[r2SCAN meta-GGA] O4 Rh1 Ru1 (space group I4₁md), Ru-99 Moessbauer spectrometry: isomeric shift of ruthenium referred to Ru metal = -0.15 mm/s, quadrupole coupling eQV_zz at the Ru site = 1.06 mm/s, principal EFG component Vzz at the Ru site = 13.7 ×10²¹ V/m², (Vxx − Vyy)/Vzz at the Ru site = 0.56
[r2SCAN meta-GGA] Np1 O6 Rh1 Ru1 (space group P-31c), Ru-99 Moessbauer spectrometry: isomeric shift of ruthenium referred to Ru metal = -0.49 mm/s, quadrupole coupling eQV_zz at the Ru site = 1.19 mm/s, principal EFG component Vzz at the Ru site = 15.4 ×10²¹ V/m², (Vxx − Vyy)/Vzz at the Ru site = 0.00